compound & symmetry & system & method & mean isomer shift δ with respect to CaSnO$_{3}$ or SnO$_{2}$ [mm/s] \\
\hline
SrRuSn3 & I4mm & 119Sn Mössbauer spectrum & r²SCAN & 2.12 \\
Cu2 Sm1 Sn2 & P4/nmm, No. 129 & 119Sn Mössbauer parameters & r²SCAN & 1.77 \\
ScTi3Sn2C2 & P3m1 & 119Sn Mössbauer spectrum & r²SCAN & 2.10 \\
ordered Hf$_{0.5}$Ti$_{1.5}$SnC & P3m1, No. 156 & 119Sn Mössbauer parameters & r²SCAN & 2.04 \\
Sn3Te3Se & P21/m & 119Sn Mössbauer spectrum & r2SCAN+rVV10 & 2.97 \\
Sn3 Sr1 & R-3m, No. 166 & 119Sn Mössbauer parameters & r²SCAN & 2.52 \\
Co5 Sn7 & I4mm, No. 107 & 119Sn Mössbauer parameters & r²SCAN & 1.85 \\